Computed values

[r2SCAN meta-GGA] diamond cubic Si (Fd-3m), B on Si's site next to interstitial Si: ε(+1/-1) − Ev = 0.65 eV
[HSE06 hybrid DFT] Rb2CdNiF6 (Fm-3m): calculated energy band gap = 5.46 eV
[r2SCAN meta-GGA] Ca2LaVN4 (Pmn2_1): phonon frequency ω of the mode with the highest Raman intensity = 408 cm^-1, strongest Raman peak area as % of total spectral area = 16, scattering efficiency of the strongest Raman line = 360 ×10⁻⁹ per cm per sr, Raman efficiency summed over all modes = 2200 ×10⁻⁹ per cm per sr, orientationally averaged clamped-ion permittivity = 5.81
[r2SCAN meta-GGA] KAuSe2 (P4/mbm): r2SCAN phonon thermal conductivity in the a direction at room temperature from Boltzmann transport theory = 0.63 W/(m·K), lattice thermal conductivity along the b axis at room temperature (BTE, r2SCAN) = 0.63 W/(m·K), κL,c(300 K) from DFT (r2SCAN) + phonon BTE = 6.92 W/(m·K), mean free path above which phonons carry half of the heat at room temperature (Boltzmann transport, r²SCAN) = 18.4 nm, mean κ_lat at room temperature with no phonon–isotope scattering (r2SCAN phonon BTE) = 2.75 W/(m·K), fractional four-phonon contribution to the inverse lifetime of heat-carrying phonons at room temperature from Boltzmann transport theory at the r2SCAN level = 15.2 %
[r2SCAN meta-GGA] PaCF (C2/m): largest atomic magnetic moment = 0.43 μ_B, Js = 0.00 T, energy gain of the FM state over the most stable alternative spin configuration = -31 meV per magnetic atom
[r²SCAN+rVV10] Ni2TiTe3 (P2_1/m): magnitude of ms(Ni) with SOC = 0.27 μ_B
[r2SCAN meta-GGA] Hf2Pd2GaSb (I-42d): cell volume per atom = 20.1 A^3/atom
[SevenNet-0 (machine-learned potential)] Zr2O (P-3m1): cell volume per atom = 15.5 A^3/atom
[HSE06 hybrid DFT] TlNiTcF6 (Imma): largest absolute integrated magnetization in any Ni atomic sphere = 1.75 μ_B, largest absolute integrated magnetization in any Tc atomic sphere = 1.24 μ_B
[r2SCAN meta-GGA] SrLaON (Pbcm): formation energy relative to the convex hull = 74 meV per atom, cohesive energy = 5.52 eV/atom, theoretical density = 5.08 g/cm^3
[r²SCAN+rVV10] Sr3GeSi2O9 (C2/c): net magnetic moment μ = 0.00 Bohr magnetons per atom
[r²SCAN with HSE06 band edges] RbPt2S3 (R-3m), sulfur monovacancy (V_S): emission FWHM at room temperature for electron capture in charge state +1 = 0.32 eV
[HSE06 + SOC] ordered Ge0.125Si0.875O2 (P3_121), hole-type charge carriers (remark: The holes are so heavy that they may hop rather than move in bands, which the calculation assumes): Seebeck coefficient α for a doping density of 1e+18/cm³ at 900 K = 884 μV K⁻¹, Seebeck coefficient α for a doping density of 1e+19/cm³ at 900 K = 686 μV K⁻¹, Seebeck coefficient α for a doping density of 1e+20/cm³ at 900 K = 487 μV K⁻¹, Seebeck coefficient α for a doping density of 1e+21/cm³ at 900 K = 291 μV K⁻¹
[r2SCAN meta-GGA] Mg3Zn2 (Immm): shear modulus = 30.2 GPa, elastic modulus = 76.0 GPa, Poisson's ratio = 0.26, theoretical density = 3.55 g/cm^3, bulk modulus of elasticity = 52.1 GPa, universal anisotropy = 0.30
[r2SCAN meta-GGA] HfCo4Ge3 (I4/mmm) (remark: doubtful: it relaxed to a cell whose proportions differ from the given one's by over 8%): calculated energy band gap = 0.00 eV
[r²SCAN+rVV10] C4H8CuN4O8 (C2/c): calculated energy band gap = 1.50 eV
[r2SCAN meta-GGA] MgRh2Ge (P4/mmm): Fermi-level density of states = 0.41 per eV per atom
[HSE06 hybrid DFT] ordered Mg0.4Cd0.2Zn0.4O (R-3m), +0.75% strain applied along the [1-100] axis: calculated Eg^dir = 3.152 eV
[r2SCAN meta-GGA] InAsF6 (R-3): shear modulus = 6.9 GPa, elastic modulus = 18.6 GPa, Poisson's ratio = 0.34, theoretical density = 4.17 g/cm^3, bulk modulus of elasticity = 19.6 GPa, universal anisotropy = 1.9
[r²SCAN+rVV10] cubic Rb2Te(110) on top of tetragonal CuInSe2(110): work of separation = 0.636 J m⁻², shortest distance across the interface = 2.84 angstrom, interfacial dipole energy = -2.13 eV
[r2SCAN meta-GGA] Mg3Pd20Si6 (Fm-3m): unscreened plasma energy of the conduction electrons = 3.20 eV, lowest bulk plasmon energy = 16.91 eV, −ε1/ε2 at 633 nm = 0.58, αs (opaque sample) = 37 %, visible light transmission (VLT) through a 10 nm film = 34 %, mean ε2 over 800–2500 nm (interband only, no Drude term) = 46
[SevenNet-l3i5 (machine-learned potential)] Hf6ZnBi2 (P-62m): formation enthalpy = -0.16 eV/atom
[r²SCAN+rVV10] In2Sb2O5Cl2 (P-1): formation enthalpy = -1.61 eV/atom
[r²SCAN+rVV10 with HSE06 band edges] zinc-blende InP, fluorine in an interstitial position (F_i) (remark: further charges may be stable): ε(+1/-1) − Ev = 0.10 eV, Ec − ε(+1/-1) = 1.31 eV